- Mn$_2$GeI$_6$ in No. 162: r2SCAN+U+rVV10 separation of the two highest valence bands in the VBM spin channel 0.16 eV
- Au$_3$YS$_3$ in No. 194: r2SCAN+rVV10 mass density 7.97 g/cc, energy relative to competing phases 226 meV atom⁻¹, energy of cohesion 4.25 eV/atom